Computed values

crystal, space group, method, cell volume V (Z = 2) [Å³]
MgKAs, P4/nmm, r²SCAN+rVV10, 157.5